Computed values

formula & space group & theory & 11 component of the elastic stiffness tensor in Voigt notation [GPa] & 12 component of the elastic stiffness tensor in Voigt notation [GPa] & 13 component of the elastic stiffness tensor in Voigt notation [GPa] & 33 component of the elastic stiffness tensor in Voigt notation [GPa] & 44 component of the elastic stiffness tensor in Voigt notation [GPa] \\
\hline
hexagonal Zn$_3$Rh$_2$NiMg$_3$ & P$\bar{6}$2m & r2SCAN & 175 & 93.9 & 82.0 & 117 & 35.7 \\